DFT results

According to GGA-PBE, gadolinium aluminate in R-3c has a magnetic moment of 0.00 μB/formula unit.